DFT results

PBEsol+DMFT at 600 K predicts that N3 Ti2 V1 (space group P2/c, no. 13) (double counting: following, kelvin: 600) has a magnetic-ion contribution to the states at the poorer edge of the DMFT gap (0 if there is no gap or a wide band sets it) of 0.00 %. r²SCAN predicts that TaPd (space group P4/nmm) has a phonon-limited in-plane resistivity ρ_ab at room temperature of 12.11 uOhm cm, an e-ph resistivity at room temperature (I ∥ c) of 25.35 uOhm cm, a dimensionless electron–phonon coupling λ_el-ph of 0.352 and an electronic mean free path at room temperature of 9.174 nm. HSE predicts that Al1 Cr1 Mg1 S4 (space group Imma, no. 74) has a calculated E_g (direct) of 2.47 eV. r²SCAN+rVV10 predicts that Ga1 In1 Se4 Zn1 (space group I4̄, no. 82) has an average electron effective mass of 0.16 m_0. MACE-MPA-0 (machine-learned potential) predicts that alpha-diplatinum silicide (+1% uniaxial strain parallel to [001]) (remark: doubtful) has a strain energy of 0.518 meV/atom and an axial stress under uniaxial loading (tensile positive) of 1.012 GPa. r²SCAN gives γ-lithium metaborate (for T = 300 K) a median free path of the heat carriers of 72 nm, a median velocity of the phonons responsible for heat conduction of 6.5 km/s and a median phonon lifetime (heat-carrying modes) of 10 ps. r²SCAN gives La2 Pd1 Pt1 (space group R3̄m, no. 166) a V_zz(La) of 0.06 ×10²¹ V/m², an EFG asymmetry (La) of 0.00, an abs(C_Q) for La of 0.323 MHz, a highest La NQR frequency of 0.069 MHz, a V_zz(Pd) of -0.66 ×10²¹ V/m² and an EFG asymmetry (Pd) of 0.00. r²SCAN predicts that Ag1 Cu2 Ga1 Sc4 (space group R3̄m, no. 166) has an avg. Bader charge (Sc) of 1.50 e, an avg. Bader charge (Cu) of -1.36 e, an avg. Bader charge (Ag) of -1.63 e and an avg. Bader charge (Ga) of -1.65 e. r²SCAN gives the (010) facet of Ag1 Pt4 Sn5 (space group Cmcm, no. 63) a workfunction of 4.44 eV. r²SCAN+SOC gives Ca4PNSe (space group Cmcm) an intrinsic carrier concentration at 600 K of 5.6e+14 per cm³ and an intrinsic carrier concentration at 900 K of 4.7e+16 per cm³. r²SCAN predicts that Ca2 Ga7 Ir1 (space group P4̄m2, no. 115) has a N(E_F) including spin-orbit coupling of 0.36 per eV per atom. HSE06+SOC predicts that chalcopyrite zinc germanium diarsenide (space group I4̄2d, no. 122) has an a-axis electrical conductivity per relaxation time σ/τ of the undoped material at 600 K of 0.00021 ×10¹⁸ per Ω m s, an a-axis electrical conductivity per relaxation time σ/τ of the undoped material at 900 K of 0.0098 ×10¹⁸ per Ω m s, a conductivity-to-relaxation-time ratio (undoped, c direction, 600 K) of 0.00022 ×10¹⁸ per Ω m s and a conductivity-to-relaxation-time ratio (undoped, c direction, 900 K) of 0.010 ×10¹⁸ per Ω m s. HSE predicts that P4 Si3 (space group Fd3̄m, no. 227) (remark: doubtful: it includes the strain energy of another functional's geometry) has a ΔE_f of 0.01 eV atom⁻¹. GGA-PBEsol gives Ag2 Br1 Cl5 Na4 (space group Cmmm, no. 65) a hole effective mass (harmonic mean over directions) of 0.599 m_0, a Hill-averaged shear modulus G_H of 13.40 GPa, an aggregate Young's modulus Y (VRH) of 35.52 GPa, a maximum phonon frequency at Γ (simulation cell) of 192.9 cm^-1, a Na₂AgCl₃–Na₂AgBr₃ mixing energy (I4/mmm endmembers as reference) of -6.698 meV/atom and a ν (Hill average) of 0.326. r²SCAN predicts that BeO (beryllium monoxide) (space group F4̄3m, no. 216) has a F_vib including zero-point energy at 50 K of 118 meV/atom, a F_vib including zero-point energy at 100 K of 118 meV/atom, a F_vib including zero-point energy at 200 K of 116 meV/atom, a F_vib including zero-point energy at 298 K of 112 meV/atom, a F_vib including zero-point energy at 600 K of 72 meV/atom and a F_vib including zero-point energy at 1000 K of -30 meV/atom. r²SCAN predicts that Pt5Co2Sn (space group I4/mmm) (on the lattice of Ni5Co2Sn) has a single-crystal elastic constant C13 of 546.8 GPa, a single-crystal elastic constant C33 of 798.7 GPa, a single-crystal elastic constant C44 of 227.5 GPa, a largest single-site spin moment (m_max) of 1.797 μ_B, a ν (Hill average) of 0.360 and a longitudinal sound speed in the polycrystalline material of 6.613 km/s. r²SCAN+rVV10 gives Sn5 Sr1 Te6 (space group C2/m, no. 12) a nearest-neighbour Sn–Te distance of 3.14 Å and a nearest-neighbour Sr–Te distance of 3.26 Å. r²SCAN+U gives CoMoO3(SeO3)·H2O (space group P-1) a V_zz(Mo) of 8.63 ×10²¹ V/m², an EFG asymmetry (Mo) of 0.63, an abs(C_Q) for Mo of 4.59 MHz, a highest Mo NQR frequency of 1.29 MHz, a V_zz(Se) of -37.5 ×10²¹ V/m² and an EFG asymmetry (Se) of 0.48. r²SCAN+rVV10 gives t-ZrO₂ (100)/rhombohedral Ba₃W₂O₉ (011̄2) a work of interfacial separation of 1.02 J/m2, a closest atomic contact across the interface of 2.12 Å and an interface dipole potential of -0.129 eV. r²SCAN gives ordered Ta₀.₅Nb₀.₅Rh (space group P4/mmm, no. 123) a R(450 nm) of 60 %, a R(550 nm) of 63 %, a R(633 nm) of 57 % and a R(650 nm) of 56 %. PET-OMat-S (machine-learned potential) predicts that Ca1 Ni2 O4 Sr1 (space group I4/mmm, no. 139) has an average volume per atom of 12.8 Å³/atom. r²SCAN gives CaSc2In9 (space group P4/mmm) an abs. cross section per particle volume (small sphere in water, 400–700 nm) of 13 μm²/μm³ and an abs. cross section per particle volume (small sphere in water, 700–1350 nm) of 2.8 μm²/μm³. r²SCAN gives the (0001) facet of zinc metasilicate ilmenite an E_surf of 0.69 J/m2. r²SCAN+rVV10 shifted to the HSE06 gap gives COSCl2 (space group P21/c) an optical absorption edge at 1 μm⁻¹ (direct transitions only) of 4.51 eV, a calculated E_onset − E_g of 0.22 eV, an optical absorption edge at 10 μm⁻¹ (direct transitions only) of 5.29 eV, an optical absorption coefficient for vertical transitions at a wavelength of 589 nm of 0.00 per μm and an ideal solar cell efficiency for a 0.5 μm thick absorber with direct absorption only of 0.0 %.